Computed values

Within r2SCAN+rVV10, Rb<sub>3</sub>Ta(O<sub>2</sub>)<sub>4</sub> (rubidium tetraperoxotantalate) (space group I-42m) is found to have a cell volume of 389.3 Å³ and a number of formula units Z of 2.
Bi<sub>3</sub>Ba<sub>7</sub>O<sub>2</sub> (space group I4/mmm) was studied in rev-vdW-DF2, where its cell volume equals 835.2 Å³ and its number of atoms in the cell equals 24.
CuBa<sub>2</sub>O<sub>4</sub> (space group I4/mmm) was studied in r2SCAN, where its cell volume equals 208.0 Å³, its number of formula units Z equals 2 and its volume per atom equals 14.86 Å³.
AlTiRh<sub>2</sub> (space group Fm-3m) was studied in r2SCAN, where its cell volume (Z = 4) equals 224.5 Å³.